First-principles data

We ran HSE06 on Cs2NaInP2 (Ibam, #72) and found that its calculated Eg is 2.00 eV.
We ran GW (G₀W₀@HSE06) on Rb2MgHgF6 (Fm-3m, #225) and found that its calculated Eg is 7.22 eV.
When B19 TiPt (+4.5% axial strain in the [010] direction) is calculated with PBEsol+DMFT, the calculated Eg is 0.00 eV.
When C8H4N16O2 (P21/c, #14) is calculated with r²SCAN+rVV10, the calculated Eg is 1.57 eV.
We ran HSE06 on KTaAs2 (R-3m, #166) and found that its calculated Eg is 0.00 eV.
We ran r2SCAN on MnRh3Al4 (Pmmm, #47) and found that its calculated Eg is 0.00 eV.
We ran M06-2X on YMoN3 (Ama2, #40) and found that its calculated Eg is 4.83 eV.
We ran r2SCAN on B-type Dy2O3 (remark: 4f levels left out) and found that its calculated Eg is 4.59 eV. Experimentally, Dy2O3 (Ia-3) has a band gap of 5.0 eV.
We ran HSEsol on PbIn16Se7S16 (C2, #5) and found that its calculated Eg is 1.89 eV.
We ran vdW-DF-C09 on KLiCrO4 (I-4, #82) (ε_biax = +2% in the (001) plane) and found that its calculated Eg is 3.27 eV.
We ran HSE06 on BaLa4Si3O13 (P-6) and found that its calculated Eg is 6.26 eV.
When Cd2In2O5 (R3m, #160) is calculated with HSE06, the calculated Eg is 1.60 eV.